Compound & Symmetry & Case & Method & Remark & Result & experimental value \\
\hline
MgCuZnCdSe4 & I-4 & at 2 GPa & GGA-PBEsol & - & lowest q = 0 optical phonon frequency ν_opt (minus sign if imaginary) 52.49 cm^-1 & - \\
Pt3Cu5 & C2/m & - & r²SCAN & - & ε″ (interband, 3 eV) 11; ε″ (interband, 5 eV) 4.9 & - \\
NaNdP4O12 & P21/c & - & r²SCAN & - & EFG V_zz (Na) 0.65 ×10²¹ V/m²; EFG asymmetry (Na) 0.55; magnitude of C_Q(Na) 1.64 MHz; maximum sodium nuclear quadrupole resonance (NQR) frequency 0.862 MHz & - \\
Si (111)/Er3Si5 interface, with segregated Ca & - & - & r²SCAN & - & interface energy -0.17 J/m^2 & - \\
Sc3RuIn & Fmmm & - & r²SCAN & - & plasma frequency ω_p 2.52 eV; root mean square (RMS) electron velocity on the Fermi surface 3.06 ×10⁵ m/s; resistivity–mean free path product (ρλ) 25.0 ×10⁻¹⁶ Ω m²; minimum plasma frequency 2.34 eV; largest principal value of ω_p 2.68 eV; ρλ product along the best axis 23.5 ×10⁻¹⁶ Ω m² & - \\
Ta4Cr3Mn & P4/mmm & - & r²SCAN & - & 11 component of the elastic stiffness tensor in Voigt notation 401 GPa; 12 component of the elastic stiffness tensor in Voigt notation 132 GPa; 13 component of the elastic stiffness tensor in Voigt notation 129 GPa; 33 component of the elastic stiffness tensor in Voigt notation 382 GPa; 44 component of the elastic stiffness tensor in Voigt notation 79.0 GPa; 66 component of the elastic stiffness tensor in Voigt notation 79.1 GPa & - \\
Na2ZnO2 & R-3m & in the unit cell of Na2NiO2 & r²SCAN & - & lowest q = 0 optical phonon frequency ν_opt (minus sign if imaginary) 83.26 cm^-1 & - \\
CdSe (cadmium selenide) & Pmmn & - & r2SCANh & - & calculated max. energy gap near E_F 1.664 eV; calculated HOMO-LUMO gap 1.664 eV & CdSe (phase not stated): band gap 1.74 eV (direct, approximate) \\
Sc2CrTeO8 & Cmmm & - & r²SCAN & - & Néel temperature 8.7 K; magnetic transition temperature from mean-field theory (MFT) 11 K; paramagnetic Curie temperature θ_p -11 K; magnon energy bandwidth 3.3 meV; maximum magnon propagation speed 2.1 km/s; magnon velocity (minimum) 1.1 km/s & - \\
HfVO4 & P2/c & - & r2SCAN+U & - & hole effective mass along the b axis 5.7 m_e; hole effective mass along the c axis 6.6 m_e; hole effective mass along a* 48 m_e & - \\
Ca3Y3AgS8 & R-3m & Ag_Y^0, 30-atom supercell & SOGGA11-X & - & calculated HOMO-LUMO gap 1.930 eV & - \\
Sr2CaSbO6 & C2/m & - & r²SCAN & - & total magnetic moment per atom 0.1 μ_B/atom & - \\
Al2Se3 (aluminum selenide) & Pna2_1 & - & evGW0@r2SCAN & - & calculated minimum direct energy gap 2.126 eV & Al2Se3 (wurtzite, P63mc): band gap 3.1 eV (298 K) \\
La3Ag9Al2 & Immm & - & r²SCAN & - & ε″ (interband, 0.5 eV) 85; ε″ (interband, 0.75 eV) 68; ε″ (interband, 1 eV) 49; ε″ (interband, 1.25 eV) 33; ε″ (interband, 1.5 eV) 23; ε″ (interband, 2 eV) 15 & - \\
amorphous B6Co82P5Zr7 & - & - & r²SCAN & a learned potential made the glass; some cells are partly ordered & density 8.33 g/cm^3 & - \\
TiNbSbO6 & P-1 & - & r²SCAN & - & compression modulus 114 GPa & - \\
Cu2CdGeTeS3 & Cm & - & r²SCAN & - & α_e 0.185; polaron binding energy E_pol (electron) 5.3 meV; polaron mass for electrons 0.12 m_e; hole Fröhlich coupling constant 0.446; E_bind of the hole polaron 13 meV; effective LO phonon energy ħω_LO 28 meV & - \\
RhCoCu2Al6 & P3m1 & Ge_Al (next to 6 Al, 1 Co, 1 Cu and 3 Rh), substitution level 1/18 & HSE & - & electronic DOS in a window of about ±0.4 eV centered on the Fermi energy 0.219 states/eV per atom & - \\
Zr2AlC MAX phase & P6_3/mmc & - & r²SCAN & - & compression modulus 132 GPa & - \\
Ba2SrGa2As4 & C2/m & - & r2SCAN+rVV10 & may be too low, without LO-TO splitting & ω_max 259 cm^-1 & - \\
Rb2CuTaSe4 & Fddd & Cu on Ta's site & HSE & - & E(+1/0) - E_VBM 0.29 eV; E_CBM - E(+1/0) 2.62 eV; E(0/-1) - E_VBM 1.63 eV; E_CBM - E(0/-1) 1.28 eV; E(-1/-2) - E_VBM 1.96 eV; E_CBM - E(-1/-2) 0.95 eV & - \\
SrB2PtO6 & R-3 & Ge_B, 7.14% Ge-doped & GGA-PBEsol & - & calculated max. energy gap near E_F 1.967 eV; calculated HOMO-LUMO gap 0.000 eV & - \\
GdSbO2Br2 & P4mm & - & r2SCAN+rVV10 & - & total magnetic moment per atom 0.0 μ_B/atom & - \\
Sr2SCl2 & R-3m & in the unit cell of Sr2SBr2 & r2SCAN+rVV10 & - & calculated bandgap 4.3 eV & - \\